crystal; space group; theory; remark; result
ZnGeSiO5; P1; r2SCAN; -; "unit cell volume 906.4 Å³; number of formula units Z 10"
trigonal S3Se3Sn2Ti; P3m1; optPBE-vdW; -; unit cell volume (9 atoms) 221.6 Å³
hexagonal Gd2MnOs3; P63/mmc; r2SCAN; -; "unit cell volume (12 atoms) 217.2 Å³; volume per atom 18.10 Å³"
BaCaMg2Au4Sn2; C222; PET-MAD-S 1.6 (machine-learned potential); -; "unit cell volume 484.6 Å³; number of formula units Z 2; volume per atom 24.23 Å³"
orthorhombic AsCaPZn2; Pnma; r2SCAN; -; "unit cell volume 396.6 Å³; number of atoms in the cell 20"
GaBN2; R3m; LDA; -; "unit cell volume (hexagonal axes) 101.3 Å³; number of atoms in the cell 12"
tetragonal La2MgNZn; P4/mmm; SevenNet-l3i5 (machine-learned potential); -; unit cell volume (5 atoms) 114.1 Å³
UCoC2; P4/nmm; r2SCAN; -; unit cell volume (8 atoms) 88.32 Å³
Ti2AuZn; I4/mmm; PET-OMat-S (machine-learned potential); -; "unit cell volume 131.3 Å³; number of atoms in the cell 8; volume per atom 16.41 Å³"
tetragonal Fe3MnNi12; P4/mmm; PBEsol; -; "unit cell volume (16 atoms) 170.7 Å³; volume per atom 10.67 Å³"
monoclinic B2Ca2MgO6; C2/m; r²SCAN+rVV10; -; "unit cell volume 224.8 Å³; number of atoms in the cell 22"
trigonal GeSb2Te7Y2; P3m1; LDA; -; "unit cell volume 366.0 Å³; number of atoms in the cell 12; volume per atom 30.50 Å³"
TaRh3; P63/mmc; HSE06; -; "unit cell volume 113.9 Å³; number of formula units Z 2"
tetragonal PRu2SiSr; I4mm; PET-OMat-S (machine-learned potential); -; "unit cell volume 182.3 Å³; number of atoms in the cell 10"
orthorhombic Ge3O8Si; Cmmm; HSE06; -; "unit cell volume 212.9 Å³; number of formula units Z 2; volume per atom 8.870 Å³"
hexagonal MnS; P63/mmc; PBE; -; unit cell volume (Z = 2) 64.53 Å³
ScAu4In; Cmmm; r2SCAN; -; "unit cell volume 221.8 Å³; number of atoms in the cell 12"
collapsed tetragonal As2CaFe2; I4/mmm; SevenNet-l3i5 (machine-learned potential); -; "unit cell volume 167.0 Å³; number of formula units Z 2"
rhombohedral GeSi2; R-3m; r2SCAN; -; "unit cell volume (hexagonal axes, Z = 6) 376.0 Å³; volume per atom 20.89 Å³"
hexagonal C3CrMoW; P-6; HSE06; -; "unit cell volume (Z = 1) 57.01 Å³; volume per atom 9.502 Å³"
orthorhombic La2PdSi; Amm2; r²SCAN+SOC; -; "unit cell volume 210.5 Å³; number of formula units Z 2"
BeSbAs; Pna21; r2SCAN; -; "unit cell volume 274.0 Å³; number of formula units Z 4"
CsRb3In2I6; C2/m; r²SCAN+rVV10; -; "unit cell volume 1141 Å³; number of atoms in the cell 24"
B1 MnO; -; BLYP; -; "unit cell volume (Z = 4) 90.24 Å³; volume per atom 11.28 Å³"
Ti8NiPt8Ge8; F-43m; r2SCAN; -; "unit cell volume 1699 Å³; number of atoms in the cell 100"
tetragonal HgRb2Se2; I4/mmm; PET-OMat-S (machine-learned potential); -; unit cell volume (10 atoms) 442.3 Å³
hexagonal Ir2Ra; P6/mmm; PBE; -; "unit cell volume (3 atoms) 81.93 Å³; volume per atom 27.31 Å³"
Ti2NbMoC4; R3m; PET-OMat-S (machine-learned potential); -; "unit cell volume (hexagonal axes) 253.4 Å³; number of atoms in the cell 24"
cubic AgMgP; F-43m; r2SCAN; -; unit cell volume (12 atoms) 226.5 Å³
monoclinic AlInN2; Cm; PET-OMAD-S (machine-learned potential); -; "unit cell volume 205.1 Å³; number of formula units Z 4; volume per atom 12.82 Å³"
monoclinic BiCaIn4Sb; Cm; r2SCAN; doubtful: it relaxed to a cell whose proportions differ from the given one's by over 8%; "unit cell volume 392.5 Å³; number of formula units Z 2"
TiBiRu2O6; R3; WC; doubtful; unit cell volume (hexagonal axes, 30 atoms) 351.3 Å³